First-principles data

Q: What does r2SCAN give for Mg3(BO3)2 (R-3c)?
A: The number of 2p electrons per boron atom in filled states is 1.0, the VBM-referenced center of mass of the occupied B 2p partial DOS is -4.81 eV, the number of 2p electrons per oxygen atom in filled states is 5.2 and the VBM-referenced center of mass of the occupied O 2p partial DOS is -3.03 eV.